DFT-r2SCAN gives a (10-10) slab of copper tantalum oxide (Cu₃Ta₇O₁₉) (space group P6₃/m) (remark: may be polar) a surface energy of 1.17 J/m².

HISS gives In₃AlP₃Sb (space group Cm) a theoretical band gap of 1.18 eV.

DFT-HSE06 predicts that Sb₂S₃ (space group P2₁/m) has an electronic permittivity of 12.4, a refractive index of 3.53, a birefringence of 1.437, a reflectance below the gap of 0.312 and an electronic polarisability of 23.8 Å³ per formula unit. Experiment gives Sb2S3 (Pnma) an electronic permittivity of 9.5 (along c, 320 K, infrared reflectance). Experiment gives Sb2S3 (amorphous) a refractive index of 2.943 (at 800 nm, ellipsometry). Experiment gives Sb2S3 (stibnite, Pnma) a size of the birefringence of 0.22 (single crystal, at 656 nm, difference of two measured principal indices).

PBEsol with spin–orbit coupling gives Zr₅SiSb₃ (space group P6₃/mcm) a plasma energy of 2.4 eV, a root mean square Fermi speed of 0.32 ×10⁶ m/s, a states of both spins at Fermi level of 0.42 per eV per atom, an electron phonon coupling lambda of 0.28, a transport electron phonon coupling of 0.28 and a phonon energy below which half of the transport coupling lies of 18 meV.

DFT-r2SCAN predicts that Sc3HfIr4 (space group I4/mmm) has a states at Fermi level with spin-orbit coupling of 0.54 per eV per atom and a cohesive energy with spin-orbit coupling of 6.53 eV/atom.

DFT-r2SCAN predicts that lithium indium oxide (Li₅InO₄) (space group C2/m) has a volume of 10.6 Å³ per atom.

r2SCAN+U predicts that MnSnGeO₆ (space group P4₂nm) has a shear modulus of 122 GPa, a Young's modulus of 311 GPa, a Poisson ratio of 0.28, a density of 6.19 g/cm³, a hydrostatic bulk modulus of 228 GPa and a universal anisotropy index of 1.4.

r2SCAN with HSE06 band edges predicts that the point defect N_O in Mg₃TeO₆ (space group R-3) (Wyckoff position 18f (0.03, 0.19, 0.88)) has a transition level above valence band (+1/0) of 1.42 eV, a transition level below conduction band (+1/0) of 3.68 eV, a transition level above valence band (0/-1) of 2.75 eV and a transition level below conduction band (0/-1) of 2.35 eV.

r2SCAN+rVV10 with HSE06 band edges predicts that the point defect N_S in Bi₄Se₃S₃ (space group Pmc2₁) (Wyckoff position 2a (0, 0.31, 0.87)) (remark: further charges may be stable) has a unpaired electrons (charge +3) of 2 and a unpaired electrons (charge -1) of 0.00.

N12 gives magnesium yttrium oxide (MgY₃O) (space group Pm-3m) a density of states within about 0.2 eV of the Fermi level of 0.652 states/eV per atom, a shear modulus (Hill average) of 58.75 GPa, a Young's modulus (Hill average) of 139.8 GPa, an elastic constant C11 of 131.4 GPa, an elastic constant C12 of 46.87 GPa and an elastic constant C44 of 73.24 GPa.

r2SCAN with spin–orbit coupling predicts that C₁₄H₁₁ClF₃N (space group P-1) has a valence spin splitting of 0.00 meV, a valence spin splitting coefficient α of 0.00 eV Å, a conduction spin splitting of 0.00 meV and a conduction spin splitting coefficient α of 0.00 eV Å.

DFT-r2SCAN gives intermetallic VRh₈Ga₂ (space group C2/m) a quadrupole coupling size (Ga) of 13.9 MHz and a highest NQR line (Ga) of 7.02 MHz.